First-principles data

crystal, space group, method, result
uranium iron germanide UFe₆Ge₆, "P6/mmm, no. 191", PBEsol, conventional cell volume (13 atoms) 174.0 Å³
scandium aluminum nitride Sc₆AlN₇, "C2/m, no. 12", r2SCAN, conventional cell volume (Z = 2) 307.5 Å³
Pb2ZrTiO6, R3m, PBEsol, "unit cell volume (hexagonal axes, 30 atoms) 399.0 Å³"
hafnium silicide Hf₃Si₂, "P4/mbm, no. 127", r2SCAN-L, unit cell volume 180.0 Å³; number of formula units Z 2; volume per atom 18.00 Å³